First-principles data

Compound	Space group	Theory	Remark	Result
Tm4Ba3O9	R32	DFT-r2SCAN	-	mean electron effective mass 1.10 electron masses
Zn3HgCd2O6	P3m1	TM	doubtful: it includes the strain energy of another functional's geometry	formation energy -1.0 eV per atom